DFT results

* orthorhombic In4AlP4Sb in No. 44, biaxial ε_∥ = +3%, (001) plane: HSE06 energy at which optical absorption first reaches 10 per micrometre 2.296 eV, 589 nm reflectivity 32.20 %, refractive index at 589 nm 3.588, refractive index at 193 nm 1.385, k (193 nm) 2.531
* triclinic Ba4TiN4 in No. 2, nitrogen monovacancy (VN), 2i Wyckoff site with reduced coordinates (0.08, 0.64, 0.14): HSE06 (remark: further charges may be stable) charge-state transition level (+2/+1) referenced to the VBM 0.61 eV, charge-state transition level (+2/+1) under the CBM 1.06 eV, charge-state transition level (+1/0) referenced to the VBM 1.66 eV, charge-state transition level (+1/0) under the CBM 0.01 eV
* Rh3W on amorphous SiO2: r2SCAN with HSE06 band edges (remark: a learned potential made the glass; doubtful) E_F − E_v at the interface 4.88 eV
* orthorhombic Tl2CdBr3F in No. 71: r2SCAN+rVV10 shifted to the HSE06 gap direct absorption onset at α = 1 μm⁻¹ 3.59 eV, calculated absorption onset relative to the band gap 0.32 eV, direct absorption onset at α = 10 μm⁻¹ 4.37 eV, direct-transition absorption coefficient α(589 nm) 0.00 per μm, ideal solar cell efficiency η (thickness L = 0.5 μm, direct absorption) 0.8 %